Simulation summary

Crystal & Space group & Theory & Cell volume [Å³] & Number of formula units Z \\
\hline
V$_2$TiC$_3$ & P$\bar{3}$m1 & r²SCAN & 111.2 & 2 \\
MgGa$_3$Ba & I4mm & HISS & 239.0 & 2 \\